Simulation summary

Q: What does r2SCAN give for SrSb (P63/mmc)?
A: The mass per unit volume is 4.64 g/cm3, the energy above the lowest-energy combination of other phases is -17 meV per atom and the cohesion energy is 3.34 eV atom⁻¹.

Task: estimate the PBE result for Al2HgO4 (I-4).
Answer: mass per unit volume 5.32 g/cm3, energy above the lowest-energy combination of other phases 64 meV per atom and cohesion energy 4.94 eV atom⁻¹

Task: estimate the r2SCAN result for BiIrSm (P-62m).
Answer: mass per unit volume 13.22 g/cm3, energy above the lowest-energy combination of other phases 116 meV per atom and electronic DOS g(E_F) 0.56 per eV per atom

Task: estimate the r2SCAN+rVV10 result for HgPt5Se (P4/mmm).
Answer: mass per unit volume 17.87 g/cm3, energy above the lowest-energy combination of other phases 174 meV per atom, cohesion energy 4.83 eV atom⁻¹ and electronic DOS g(E_F) 0.37 per eV per atom